DFT results

* dolomite-type BaSn(BO3)2: HSE06 volume of the unit cell (hexagonal axes) 387.3 Å³, number of atoms in the cell 30
* InSbO3 (No. 160): LDA unit cell volume (hexagonal axes) 225.1 Å³, number of atoms in the cell 15
* Nb5Pb (P2/m): r²SCAN+rVV10+SOC volume of the unit cell (6 atoms) 111.9 Å³
* CaPS3 (No. 148): r²SCAN+D3(BJ) cell volume V (hexagonal axes) 701.9 Å³, number of atoms in the cell 30, volume per atom 23.40 Å³
* ordered Zr0.5Ti0.5O2 (No. 26): MACE-MPA-0 (machine-learned potential) (remark: doubtful) volume of the conventional unit cell (12 atoms) 234.1 Å³, volume per atom 19.51 Å³
* Ni5Al4Si6 (I4/mmm): r²SCAN volume of the conventional unit cell (30 atoms) 408.0 Å³
* Ga4AlPSb4 (No. 8): PET-MAD-S 1.6 (machine-learned potential) unit cell volume 541.4 Å³, number of formula units Z 2, volume per atom 27.07 Å³
* ReSTe (No. 216): AM05 cell volume (Z = 16) 1020 Å³
* ordered In0.5Ga0.5N (No. 166): optB86b-vdW volume of the conventional unit cell (hexagonal axes, 12 atoms) 134.0 Å³
* B1 AlN: r²SCAN volume of the conventional unit cell 65.62 Å³, number of atoms in the cell 8
* skutterudite CoAs3 (Im-3): OFR2 cell volume (32 atoms) 544.3 Å³
* SrIn4Bi2 (No. 12): HSE06 volume of the unit cell (Z = 2) 418.8 Å³